Within r²SCAN, monoclinic Al5Hf4Ni2 (P2/m) is found to have a reflectance at a wavelength of 450 nm of 55 %, a reflectance at a wavelength of 550 nm of 54 %, a reflectance at a wavelength of 633 nm of 55 % and a reflectance at a wavelength of 650 nm of 55 %.
Within r²SCAN, cubic FeRh7 (Fm-3m) is found to have a reflectance at a wavelength of 450 nm of 76 %, a reflectance at a wavelength of 550 nm of 80 %, a reflectance at a wavelength of 633 nm of 80 % and a reflectance at a wavelength of 650 nm of 80 %.
Within r²SCAN, tetragonal Pt3Sb (I4/mmm) is found to have a reflectance at a wavelength of 450 nm of 63 %, a reflectance at a wavelength of 550 nm of 64 %, a reflectance at a wavelength of 633 nm of 62 % and a reflectance at a wavelength of 650 nm of 62 %.
monoclinic ordered Ba0.5Sr0.5As2 (Pm) was studied in r²SCAN+rVV10, where its reflectance at a wavelength of 450 nm equals 35 %, its reflectance at a wavelength of 550 nm equals 34 %, its reflectance at a wavelength of 633 nm equals 35 % and its reflectance at a wavelength of 650 nm equals 36 %.
Within r²SCAN, tetragonal Ca3In5Ni2 (P4/mbm) is found to have a reflectance at a wavelength of 450 nm of 58 %, a reflectance at a wavelength of 550 nm of 60 %, a reflectance at a wavelength of 633 nm of 60 % and a reflectance at a wavelength of 650 nm of 61 %.
Within r²SCAN, orthorhombic PdSc6Zn5 (Cmmm) is found to have a reflectance at a wavelength of 450 nm of 43 %, a reflectance at a wavelength of 550 nm of 46 %, a reflectance at a wavelength of 633 nm of 48 % and a reflectance at a wavelength of 650 nm of 48 %.
Within r²SCAN, orthorhombic B3TaV (Cmcm) is found to have a reflectance at a wavelength of 450 nm of 51 %, a reflectance at a wavelength of 550 nm of 57 %, a reflectance at a wavelength of 633 nm of 58 % and a reflectance at a wavelength of 650 nm of 59 %.
Within r²SCAN, Mn3Co (Cmcm) is found to have a reflectance at a wavelength of 450 nm of 59 %, a reflectance at a wavelength of 550 nm of 54 %, a reflectance at a wavelength of 633 nm of 54 % and a reflectance at a wavelength of 650 nm of 54 %.
Within r²SCAN, cubic CoLa4Zn (F-43m) is found to have a reflectance at a wavelength of 450 nm of 63 %, a reflectance at a wavelength of 550 nm of 67 %, a reflectance at a wavelength of 633 nm of 66 % and a reflectance at a wavelength of 650 nm of 67 %.
tetragonal CSc2SnZr (P4/mmm) was studied in r²SCAN, where its reflectance at a wavelength of 450 nm equals 44 %, its reflectance at a wavelength of 550 nm equals 42 %, its reflectance at a wavelength of 633 nm equals 47 % and its reflectance at a wavelength of 650 nm equals 48 %.
Within r²SCAN, tetragonal Ag15AuIn4 (P4/mmm) is found to have a reflectance at a wavelength of 450 nm of 72 %, a reflectance at a wavelength of 550 nm of 85 %, a reflectance at a wavelength of 633 nm of 87 % and a reflectance at a wavelength of 650 nm of 88 %.
ScZn3 (Fm-3m) was studied in r²SCAN, where its reflectance at a wavelength of 450 nm equals 47 %, its reflectance at a wavelength of 550 nm equals 47 %, its reflectance at a wavelength of 633 nm equals 54 % and its reflectance at a wavelength of 650 nm equals 54 %.
Within r²SCAN, tetragonal ordered MgIn0.8Al0.2 (P4/mmm) is found to have a reflectance at a wavelength of 450 nm of 87 %, a reflectance at a wavelength of 550 nm of 81 %, a reflectance at a wavelength of 633 nm of 70 % and a reflectance at a wavelength of 650 nm of 68 %.
Within r²SCAN, Ba6Zn5In (Cmmm) is found to have a reflectance at a wavelength of 450 nm of 66 %, a reflectance at a wavelength of 550 nm of 62 %, a reflectance at a wavelength of 633 nm of 57 % and a reflectance at a wavelength of 650 nm of 56 %.
hexagonal BeHfSi (P63/mmc) was studied in r²SCAN, where its reflectance at a wavelength of 450 nm equals 48 %, its reflectance at a wavelength of 550 nm equals 50 %, its reflectance at a wavelength of 633 nm equals 51 % and its reflectance at a wavelength of 650 nm equals 51 %.
Within r²SCAN+rVV10, tetragonal Ba2BiGe2 (P4/mbm) is found to have a reflectance at a wavelength of 450 nm of 45 %, a reflectance at a wavelength of 550 nm of 52 %, a reflectance at a wavelength of 633 nm of 52 % and a reflectance at a wavelength of 650 nm of 52 %.
Within r²SCAN, LiNdGe (P-62m) is found to have a reflectance at a wavelength of 450 nm of 49 %, a reflectance at a wavelength of 550 nm of 52 %, a reflectance at a wavelength of 633 nm of 51 % and a reflectance at a wavelength of 650 nm of 51 %.
Within r²SCAN, tetragonal InSc2Zn (P4/mmm) is found to have a reflectance at a wavelength of 450 nm of 49 %, a reflectance at a wavelength of 550 nm of 52 %, a reflectance at a wavelength of 633 nm of 57 % and a reflectance at a wavelength of 650 nm of 57 %.
Within r²SCAN, orthorhombic GeZr (Cmcm) is found to have a reflectance at a wavelength of 450 nm of 46 %, a reflectance at a wavelength of 550 nm of 50 %, a reflectance at a wavelength of 633 nm of 50 % and a reflectance at a wavelength of 650 nm of 51 %.
Within r²SCAN, orthorhombic CoFe (Imma) is found to have a reflectance at a wavelength of 450 nm of 49 %, a reflectance at a wavelength of 550 nm of 49 %, a reflectance at a wavelength of 633 nm of 51 % and a reflectance at a wavelength of 650 nm of 51 %.
cubic PdTi3 (Pm-3n) was studied in r²SCAN, where its reflectance at a wavelength of 450 nm equals 46 %, its reflectance at a wavelength of 550 nm equals 63 %, its reflectance at a wavelength of 633 nm equals 67 % and its reflectance at a wavelength of 650 nm equals 67 %.
tetragonal Al2AuCu2PtSc2 (P-4m2) was studied in r²SCAN, where its reflectance at a wavelength of 450 nm equals 34 %, its reflectance at a wavelength of 550 nm equals 48 %, its reflectance at a wavelength of 633 nm equals 62 % and its reflectance at a wavelength of 650 nm equals 64 %.
La3CoAg2 (Cmmm) was studied in r²SCAN, where its reflectance at a wavelength of 450 nm equals 55 %, its reflectance at a wavelength of 550 nm equals 58 %, its reflectance at a wavelength of 633 nm equals 61 % and its reflectance at a wavelength of 650 nm equals 61 %.
monoclinic CN2Zr8 (C2/m) was studied in r²SCAN, where its reflectance at a wavelength of 450 nm equals 47 %, its reflectance at a wavelength of 550 nm equals 50 %, its reflectance at a wavelength of 633 nm equals 50 % and its reflectance at a wavelength of 650 nm equals 50 %.